Simulation summary

Task: estimate the r2SCAN meta-GGA result for K5Au4Cd4 [I4/m, #87].
Answer: volume of the unit cell 783.1 Å³, number of formula units Z 2 and volume per atom 30.12 Å³

Task: estimate the r2SCAN meta-GGA result for TlCu2Se2S [Cmc21, #36].
Answer: unit cell volume 540.5 Å³ and number of atoms in the cell 24

Q: What does HSE12s give for yttrium dicarbide [C2/c, #15]?
A: The unit cell volume is 167.6 Å³ and the number of formula units Z is 4.

Q: What does r2SCAN+D4 give for Al4TeSeS2 [P3m1, #156]?
A: The unit cell volume is 199.0 Å³ and the number of formula units Z is 1.